First-principles data

Compound, Space group, Case, Functional, Remark, Result
geikielite (MgTiO₃), No. 148, point defect Pm_{Mg}, r²SCAN with HSE06 band edges, further charges may be stable, unpaired electrons outside 4f shells (charge +1) 0.00; unpaired electrons outside 4f shells (charge 0) 1
"Ge-Te-Si-Se glass (29 at.% Te, 25 at.% Si and 8 at.% Se, balance Ge)", -, -, r²SCAN+rVV10, a learned potential made the glass, density 4.621 g/cm³; Young's modulus 41.713 GPa; mean coordination 3.280; mean bond length 2.510 Å; formation energy 0.060 eV/atom